Simulation summary

cubic NpLuBa2O6 (space group Fm-3m, cubic) was studied in r2SCAN+U, where its volume equals 16.2 Å³ per atom.
Within r2SCAN+rVV10, monoclinic AlAgTeS (space group Cc, monoclinic) is found to have an energy above hull of 61 meV/atom, a cohesive energy of 3.74 eV/atom, a density of 4.85 g/cm³ and a formation energy with spin-orbit coupling of -0.612 eV/atom.
Within r²SCAN, tetragonal AlZr2 (space group I4/mcm, tetragonal) is found to have a mass that the first step takes up as Al of 6.4 %.
Within r2SCAN+rVV10 shifted to the HSE06 gap, tetragonal SnAgBaNaSe4 (space group I-4, tetragonal) is found to have a calculated onset above band gap of 0.63 eV, an onset of direct absorption at 10 per μm of 2.69 eV, a direct absorption at 589 nm of 0.00 per μm and an efficiency of an ideal solar cell 0.5 μm thick by direct absorption of 11.3 %.
orthorhombic Ga3Au8 (space group Cmmm, orthorhombic) was studied in r²SCAN, where its unscreened plasma energy of free electrons equals 6.78 eV, its least unscreened plasma energy over polarisations equals 6.43 eV, its plasmonic quality −ε1/ε2 at 633 nm equals 2.0, its sunlight absorbed by an opaque piece equals 18 %, its daylight through a 10 nm film equals 34 % and its width of hyperbolic range equals 0.00 eV.
Within r2SCAN+U, monoclinic TiMnO4 (space group P2/c, monoclinic) is found to have a formation energy of -2.54 eV per atom.
Within r²SCAN, SrPuGe (space group P4/nmm) is found to have a magnetisation of 0.79 T and a spin polarisation at Fermi level of 100 %.
monoclinic Zn3Au4Sc2 (space group C2/m, monoclinic) was studied in r²SCAN, where its plasma frequency equals 4.46 eV, its rms Fermi velocity equals 5.44 ×10⁵ m/s, its resistivity times mean free path equals 14.5 ×10⁻¹⁶ Ω m², its lowest plasma frequency equals 4.03 eV, its highest plasma frequency equals 5.15 eV and its resistivity times mean free path along best axis equals 11.0 ×10⁻¹⁶ Ω m².